AMSET without the carriers' screening of phonons (r2SCAN's bands fitted to HSE06's, with spin-orbit coupling) gives Hg₂As₃P [#4] (temperature: 600, bands: hse06, carriers: holes, doping: 19) an AMSET hole drift mobility at T = 600 K of 30 cm2/V·s, an AMSET hole mobility along the second-best axis at 600 K of 25 cm2/V·s, a fraction of hole scattering due to polar phonons in the pure crystal at 600 K of 89 %, an inverse hole lifetime due to polar phonons in the impurity-free crystal at 600 K of 90.8 per ps, a μh (p = 10¹⁹ cm⁻³, 600 K, AMSET) of 27 cm2/V·s and a p-type conductivity at p = 10¹⁹ cm⁻³ and 600 K (AMSET) of 43 S/cm. AMSET without the carriers' screening of phonons (r2SCAN's bands fitted to HSE06's, with spin-orbit coupling) gives CuAuO2 [P21/c] (temperature: 600, bands: hse06, carriers: holes, doping: 19) an AMSET hole drift mobility at T = 600 K of 2 cm2/V·s, an AMSET hole mobility along the second-best axis at 600 K of 2 cm2/V·s, a fraction of hole scattering due to polar phonons in the pure crystal at 600 K of 59 %, an inverse hole lifetime due to polar phonons in the impurity-free crystal at 600 K of 163.6 per ps, a μh (p = 10¹⁹ cm⁻³, 600 K, AMSET) of 2 cm2/V·s and a p-type conductivity at p = 10¹⁹ cm⁻³ and 600 K (AMSET) of 3 S/cm.